First-principles data

| Formula | Symmetry | Case | Theory | Remark | Result |
|---|---|---|---|---|---|
| Li$_8$AuIn$_2$ | R$\bar{3}$m | - | r2SCAN meta-GGA | - | ratio of absorption cross-section to particle volume for a small sphere suspended in water at wavelengths of 400 to 700 nm 43 μm²/μm³; ratio of absorption cross-section to particle volume for a small sphere suspended in water at wavelengths of 700 to 1350 nm 3.4 μm²/μm³ |
| CaNb(PO4)2 | C2/m | - | r2SCAN meta-GGA | - | maximum local spin magnetic moment μ$_{spin}$ within a sphere 0.46 μB |
| Ca2MgSb2 | Cmc21 | at 300 K | r2SCAN+rVV10 | - | frequency at 50% cumulative lattice thermal conductivity 35 cm^-1; frequency at 90% cumulative lattice thermal conductivity 94 cm^-1 |
| Sr$_2$Au$_4$Zn$_3$Ge | P$\bar{4}$m2 | - | r2SCAN meta-GGA | - | Ge quadrupolar coupling magnitude 18.7 MHz; highest Ge NQR frequency 3.12 MHz |
| CoSi$_4$ | P3$_1$21 | - | r2SCAN meta-GGA | - | mean imaginary part of the interband dielectric function from 800 to 2500 nm 28 |
| Sc$_2$ZrGa | P4/mmm | - | r2SCAN meta-GGA | - | NN Sc–Ga separation 2.91 Å; NN Sc–Zr separation 3.21 Å |
| Ti$_2$Ta$_3$Mo$_4$ | P$\bar{3}$m1 | - | r2SCAN meta-GGA | - | plasma energy ħω_p 5.05 eV; RMS Fermi velocity 3.83 ×10⁵ m/s; ρ$_{0λ}$ product 8.22 ×10⁻¹⁶ Ω m²; minimum plasma energy ħω_p 5.00 eV; maximum plasma frequency 5.16 eV; ρλ product along the best axis 8.15 ×10⁻¹⁶ Ω m² |
| glassy C$_{0.87}$Si$_{0.13}$ (ρ = 2.571 g/cm³) | - | - | r2SCAN+rVV10 | a learned potential made the glass | Young's modulus 325.212 GPa; mean number of nearest neighbours 3.433; avg. bond length 1.601 Å; energy of formation from the elements 0.549 eV atom⁻¹; p 0.905 GPa |